{"formula": "GaTiFe2", "sg": "#139", "xc": "r2SCAN", "calculated E_g [eV]": 0.00}
{"formula": "Yb2EuSbI3", "sg": "#123", "xc": "r2SCAN+rVV10", "net magnetization [Bohr magnetons per atom]": 1.00}
{"formula": "KErTe2", "sg": "R-3m", "xc": "r2SCAN+rVV10", "remark": "4f levels left out", "E_hull [meV per atom]": 0.0, "mass per unit volume [g cm⁻³]": 5.60, "heat of formation with spin-orbit effects included [eV per atom]": -1.623}
{"formula": "Ag9Ni4La11", "sg": "#65", "xc": "r2SCAN", "average Bader volume of La [Å^3]": 24.0, "average Bader volume of Ni [Å^3]": 19.9, "average Bader volume of Ag [Å^3]": 28.4}
{"formula": "TiMgS3", "sg": "#15", "xc": "PBEsol+DMFT", "long-time d-shell moment in the paramagnet (maximum over sites) [μB]": 0.000, "max. d-shell μ_inst [μB]": 1.466}
{"formula": "InZn3CuS5", "sg": "#1", "case": "tin dopant on an indium site (Sn_In), Wyckoff position 1a (1.0, 0.6, 0.2)", "xc": "r2SCAN with HSE06 band edges", "E_ZPL (hole capture, initial charge 0) [eV]": 1.43, "d_FC (hole capture, initial charge state 0) [eV]": 0.56, "average phonon energy for hole capture in charge state 0 [meV]": 29, "S (Huang–Rhys, lower bound) for h⁺ capture at q = 0": 19.3, "classical hole capture barrier (q = 0) [eV]": 0.34, "emission maximum assuming radiative hole capture by a center of charge 0 [eV]": 0.88}
{"formula": "MgK2H4", "sg": "#139", "case": "antisite magnesium on the potassium sublattice (Mg_K), atomic chemical potentials pinned by the products of host decomposition", "xc": "r2SCAN with HSE06 band edges", "formation energy (E_F = E_g/2) [eV]": 0.95}
{"formula": "La5Pt", "sg": "Cm", "xc": "r2SCAN", "remark": "elastically unstable", "stiffness coefficient c44 [GPa]": 2.1, "stiffness coefficient c55 [GPa]": 10.0, "stiffness coefficient c66 [GPa]": 13.6, "stiffness coefficient c15 [GPa]": -0.5, "stiffness coefficient c25 [GPa]": -5.5, "stiffness coefficient c35 [GPa]": -4.2}
{"formula": "Lu5N3O3", "sg": "Pmm2", "xc": "PBEsol", "cell volume per atom [A^3/atom]": 18.1}
{"formula": "Pu3PdK4O12", "sg": "#229", "xc": "r2SCAN+U", "saturation magnetic polarisation J_s [T]": 0.31}
{"formula": "Cu7Au3", "sg": "#12", "xc": "HISS", "calculated E_g [eV]": 0.00}
{"formula": "ZrAu2Ga", "sg": "Fm-3m", "xc": "r2SCAN+rVV10+SOC", "avg. Fermi velocity v_F [10⁵ m/s]": 7.565}
{"formula": "CoBe2CuO4", "sg": "#160", "xc": "r2SCAN+U", "net magnetization [Bohr magnetons per atom]": 0.00}
{"formula": "ScAl3 (111) on hexagonal BN (0001)", "xc": "r2SCAN+rVV10 with HSE06 band edges", "remark": "this method failed a lab check: a barrier's change between two metals on one substrate", "E_c − E_F at the interface [eV]": 2.82, "E_F − E_v at the interface [eV]": 2.70}
{"formula": "Ni2ZrSi2", "sg": "#139", "xc": "r2SCAN", "phonon cutoff frequency [1/cm]": 491, "mean phonon frequency [1/cm]": 254, "T_D derived from the average phonon frequency [K]": 488, "largest gap in the vibrational density of states (VDOS) [1/cm]": 83, "ZPE [meV per atom]": 47.3, "c_V(298 K) [J/(g K)]": 0.409}
{"formula": "InTlFrCl3", "sg": "#65", "xc": "r2SCAN", "remark": "doubtful: the cell and its end members may not have kept one structure", "excess enthalpy over a mechanical mixture of I4/mmm FrTl2Cl3 and I4/mmm FrIn2Cl3 [meV per atom]": 0.311}
{"formula": "cubic HfO2 (111) on Y3TaO7 (110)", "xc": "r2SCAN+rVV10 with HSE06 band edges", "valence band lineup (HfO2 measured from Y3TaO7) [eV]": 0.17, "conduction band lineup (HfO2 measured from Y3TaO7) [eV]": 0.54}
{"formula": "Ba3BN3", "sg": "#123", "case": "electron transport", "xc": "r2SCAN with spin–orbit coupling", "remark": "The undoped crystal's own electrons and holes change the coefficient by 10 μV/K or more up to 10¹⁹ per cm³ at 900 K, and the second set's often at heavier doping and lower temperature too. Those values hang on the gap, and on giving electrons and holes the same relaxation time. r2SCAN usually makes a gap too narrow. HSE06 gives these bands a gap of 1.31 eV", "Seebeck coefficient α for a doping density of 1e+18/cm³ at 900 K [uV/K]": -306, "Seebeck coefficient α for a doping density of 1e+19/cm³ at 900 K [uV/K]": -365, "Seebeck coefficient α for a doping density of 1e+20/cm³ at 900 K [uV/K]": -196, "Seebeck coefficient α for a doping density of 1e+21/cm³ at 900 K [uV/K]": -109}
{"formula": "hexagonal perovskite Ta4Ba5O15", "case": "electron transport", "xc": "HSE06 with spin–orbit coupling", "maximum PF/τ at 300 K [×10¹⁰ W/(m K² s)]": 5.2, "maximum PF/τ at 600 K [×10¹⁰ W/(m K² s)]": 18, "maximum PF/τ at 900 K [×10¹⁰ W/(m K² s)]": 31}
{"formula": "Cu8Ir", "sg": "#139", "xc": "r2SCAN", "imaginary part of the interband dielectric function at 3 eV": 10, "imaginary part of the interband dielectric function at 5 eV": 5.4}
{"formula": "SiTeSe", "sg": "#12", "xc": "r2SCAN+rVV10", "remark": "elastically unstable", "mass per unit volume [g cm⁻³]": 4.41}
{"formula": "(201)-oriented Bi4La2O9 surface", "sg": "#5", "case": "terminated by O over Bi and O", "xc": "r2SCAN", "surface energy σ [J/m^2]": 0.50}
{"formula": "AlInScLi", "sg": "#47", "xc": "SCAN+rVV10", "cell volume per atom [A^3/atom]": 19.2}
{"formula": "CaC2S2O6F6", "sg": "R-3", "xc": "r2SCAN+rVV10", "formation energy [eV per atom]": -1.87}
{"formula": "Cs2KRhF6", "sg": "Fm-3m", "experiment": "density 4.59 g/cm³ (elpasolite, powder)", "xc": "r2SCAN", "shear modulus [GPa]": 19.6, "Young modulus [GPa]": 50.6, "Poisson's ratio": 0.29, "mass per unit volume [g cm⁻³]": 4.66, "incompressibility K [GPa]": 40.8, "universal anisotropy index A^U": 0.95}
{"formula": "AlTe", "sg": "P-3m1", "xc": "r2SCAN+rVV10", "average QTAIM charge of Te [e]": -1.34}
{"formula": "CaAgAl4", "sg": "Cmcm", "xc": "r2SCAN", "formation energy [eV per atom]": -0.19}
{"formula": "Cr2CoP3", "sg": "Pm", "xc": "r2SCAN", "stiffness coefficient c11 [GPa]": 293, "stiffness coefficient c12 [GPa]": 44.3, "stiffness coefficient c13 [GPa]": 81.9, "stiffness coefficient c22 [GPa]": 174, "stiffness coefficient c23 [GPa]": 78.3, "stiffness coefficient c33 [GPa]": 307}
{"formula": "Ga3PtMg3", "sg": "#12", "xc": "r2SCAN", "plasma energy ħω_p [eV]": 5.02, "Fermi velocity v_F (rms) [×10⁵ m/s]": 8.22, "resistivity–mean free path product (ρλ) [×10⁻¹⁶ Ω m²]": 17.4, "minimum unscreened plasma frequency [eV]": 3.70, "ħω_p (max) [eV]": 6.27, "best-axis ρλ [×10⁻¹⁶ Ω m²]": 12.2}
{"formula": "In7Ni9K2Sb4", "sg": "#166", "xc": "r2SCAN+rVV10", "cell volume per atom [A^3/atom]": 19.9}
{"formula": "BaBAsO5", "sg": "P3121", "xc": "r2SCAN", "phonon contribution to the Helmholtz free energy (T = 50 K) [meV per atom]": 85, "phonon contribution to the Helmholtz free energy (T = 100 K) [meV per atom]": 83, "phonon contribution to the Helmholtz free energy (T = 200 K) [meV per atom]": 73, "phonon contribution to the Helmholtz free energy (T = 298 K) [meV per atom]": 57, "phonon contribution to the Helmholtz free energy (T = 600 K) [meV per atom]": -26, "phonon contribution to the Helmholtz free energy (T = 1000 K) [meV per atom]": -187}
{"formula": "C16H12F5NO2", "sg": "#4", "xc": "r2SCAN+rVV10", "average electron effective mass [m0]": 16.00}